| Compound | Space group | Case | Theory | Remark | Result |
|---|---|---|---|---|---|
| Ga$_2$B$_3$ | No. 2 | - | r2SCAN | - | volume 12.3 Å³ per atom |
| non-crystalline ZnO–SiO$_2$–In$_2$O$_3$ (78.7 mol% ZnO, 14.9 mol% SiO$_2$, 6.4 mol% In$_2$O$_3$) | - | - | r2SCAN+rVV10 | a learned potential made the glass | mean Born charge (In) 3.12 e; mean Born charge (O) -1.97 e; mean Born charge (Si) 3.21 e; mean Born charge (Zn) 2.09 e |
| C9H15CoNO7P2 | Cc | - | r2SCAN+rVV10 | - | electron mass (along c) 13 m_e |
| LaIn2 | Fd-3m | - | PBEsol | - | resistivity at 300 K 76.5 μΩ cm |
| La4PtCu3 | Pmm2 | - | r2SCAN | - | net spin moment (with spin-orbit coupling) 0.31 μB per formula unit |
| cubic ScPt(110) deposited on orthorhombic GeSe(100) | - | - | r2SCAN+rVV10 | - | shortest distance across 2.50 Å; interface dipole -0.51 eV |
| ZrHfO$_4$ | No. 2 | neutral missing Zr atom, Zr-rich conditions | r2SCAN | - | formation energy 15.21 eV |
| Ta$_2$MgO$_6$ | No. 60 | absolute temperature 600 K | r2SCAN | - | frequency below which heat is carried (50%) 60 cm-1; frequency below which heat is carried (90%) 237 cm-1 |